When ZnCs3F6 in #2 is calculated with PET-MAD-S 1.6 (machine-learned potential) (remark: doubtful; without LO-TO splitting), the highest zone-center phonon is 487 cm⁻¹. We ran r2SCAN meta-GGA on ZnPd2Y in #194 and found that its field gradient Vzz (Y) is -4.73 ×10²¹ V/m², its field gradient's asymmetry (Y) is 0.00, its field gradient Vzz (Pd) is -1.12 ×10²¹ V/m², its field gradient's asymmetry (Pd) is 0.00, its quadrupole coupling size (Pd) is 17.8 MHz and its highest NQR line (Pd) is 5.35 MHz. When Sn3Ag2PtNa3 in #189 is calculated with r2SCAN meta-GGA, the density is 6.84 g/cm³, the energy above competing phases is 28 meV/atom, the cohesive energy is 2.98 eV/atom and the states at Fermi level is 0.20 per eV per atom. When AlFe10Mn4B4 in #115 is calculated with r2SCAN meta-GGA (remark: the magnetic order is undecided), the largest atomic moment is 2.80 μB, the magnetisation is 1.80 T, the size of the spin polarisation at Fermi level is 32 % and the lead of parallel spins over the best other order is 0.0 meV per magnetic atom. When MoSr4O6 (11-20) in #167 is calculated with HSE06, as a correction to r2SCAN+rVV10, the surface ionisation energy by HSE06 is 2.25 eV and the surface electron affinity by HSE06 at the most stable face is 0.48 eV. When In2Fe3La5 in #199 is calculated with r2SCAN meta-GGA, the mean Bader charge (La) is 0.97 e, the mean Bader charge (Fe) is -1.02 e and the mean Bader charge (In) is -0.89 e. We ran r2SCAN+U on Mg8V5O16 in P1 and found that its bulk over shear modulus is 1.92, its longitudinal sound speed is 8.41 km/s, its transverse sound speed is 4.66 km/s, its mean sound speed is 5.19 km/s, its Debye temperature is 715 K and its minimum lattice thermal conductivity is 2.1 W/(m K). We ran r2SCAN+U on NbCoCa2O6 in #14 (remark: without LO-TO splitting) and found that its highest zone-center phonon is 820 cm⁻¹.